Computed values

C1 N1 Nb2 Zr2 in P4mm / DFT (PBEsol) / volume of the conventional unit cell (Z = 1): 88.52 Å³
Ba1 S2 Sn1 in Pm / HSE06 hybrid DFT / volume of the conventional unit cell (Z = 1): 113.1 Å³ / volume per atom: 28.28 Å³
Ca1 O2 Zn1 in P3m1 / DFT (PBE) / cell volume V: 60.17 Å³ / number of formula units Z: 1
Ag1 Co1 Zn2 in P4/mmm / PET-MAD-S 1.6 (machine-learned potential) / volume of the conventional unit cell: 53.70 Å³ / number of atoms in the cell: 4
rock-salt PbSe / DFT-LDA / volume of the conventional unit cell (Z = 4): 216.3 Å³
In1 Np2 Pd2 in P4/mbm / r2SCAN meta-GGA / volume of the conventional unit cell: 231.0 Å³ / number of formula units Z: 2
Cd1 Cu2 Ge1 S4 in I-42m / DFT-LDA / conventional cell volume (Z = 2): 302.2 Å³
Li1 Na2 Te3 in Cmcm / PET-OMat-S (machine-learned potential) / unit cell volume (24 atoms): 736.5 Å³